Simulation summary

At the r2SCAN level, the (01-12) surface of SrCa3Al8 (space group R3m) (ending in half a plane of Al over 2 Ca and, on the other side, ending in half a plane of Al over SrCa) shows an average surface energy of the two slab faces of 0.94 J/m^2 and an isotropic part of the mean tensile surface stress of 1.2 N/m. According to r2SCAN, the (100) facet of PtAg3 (space group Pm-3m) (outermost layer PtAg, subsurface 2 Ag and, on the other side, outermost layer 2 Ag, subsurface PtAg) has an average surface energy of the two slab faces of 1.28 J/m^2 and an isotropic part of the mean tensile surface stress of 1.6 N/m. According to r2SCAN, the (100) facet of Ni3PtSi4 (space group P21/m) (outermost layer 2 Si, subsurface 4 Ni and, on the other side, outermost layer Si, subsurface Si and Ni2Pt2) has an average surface energy of the two slab faces of 2.13 J/m^2 and an isotropic part of the mean tensile surface stress of 2.3 N/m. At the r2SCAN level, the (10-11) facet of MoAl5 (space group R-3c) (outermost layer Al, subsurface Al and Mo and, on the other side, outermost layer Al, subsurface Al, Al and Mo) shows an average surface energy of the two slab faces of 1.68 J/m^2 and an isotropic part of the mean tensile surface stress of 1.1 N/m. At the r2SCAN level, the (001) facet of Mg13Co (space group C2/m) (outermost layer Mg, subsurface Mg and 2 Mg and, on the other side, outermost layer Mg, subsurface 2 Mg) shows an average surface energy of the two slab faces of 0.88 J/m^2 and an isotropic part of the mean tensile surface stress of 0.7 N/m. At the r²SCAN+rVV10 level, the (001) surface of Ba(AsF6)2 (space group P1) (ending in F over F, F and As and, on the other side, ending in F over F and F) shows an average surface energy of the two slab faces of 0.077 J/m^2, a cleavage energy E_cl of 9.6 meV/Å^2 and an isotropic part of the mean tensile surface stress of 0.0 N/m. According to r²SCAN+rVV10, the (001) facet of InSb2S4Cl (space group C2/m) (outermost layer S, subsurface In and, on the other side, outermost layer SbS, subsurface S) has an average surface energy of the two slab faces of 0.34 J/m^2 and an isotropic part of the mean tensile surface stress of 0.6 N/m. At the r²SCAN+rVV10 level, the (001) facet of MnGa2TeSe3 (space group P1) (outermost layer half a layer of Ga, subsurface 2 Se and, on the other side, outermost layer half a layer of Ga, subsurface Te) shows an average surface energy of the two slab faces of 0.78 J/m^2 and an isotropic part of the mean tensile surface stress of 0.7 N/m. According to r2SCAN, the (001) facet of YSc2InO (space group P4/mmm) (outermost layer YIn, subsurface Sc2O and, on the other side, outermost layer Sc2O, subsurface YIn) has an average surface energy of the two slab faces of 1.01 J/m^2 and an isotropic part of the mean tensile surface stress of 2.1 N/m. According to r2SCAN, the (001) surface of Cu2In2SeS3 (space group C2) (ending in Cu over S and, on the other side, ending in S over In) has an average surface energy of the two slab faces of 0.50 J/m^2 and an isotropic part of the mean tensile surface stress of -0.1 N/m. At the r2SCAN level, the (110) facet of La3BiO7 (space group Cmcm) (outermost layer half a layer of O, subsurface 2 O and La and, on the other side, outermost layer half a layer of O, subsurface 3 O) shows an average surface energy of the two slab faces of 0.98 J/m^2, an occupied surface-state energy relative to the VBM of 0.29 eV, an energy of the lowest unoccupied surface state below the CBM of 0.95 eV and an isotropic part of the mean tensile surface stress of 1.7 N/m. At the r2SCAN level, the (001) facet of V9S8 (space group P1) (outermost layer V2S2, subsurface S and, on the other side, outermost layer V2S2, subsurface 2 S) shows an average surface energy of the two slab faces of 0.67 J/m^2 and an isotropic part of the mean tensile surface stress of -0.4 N/m.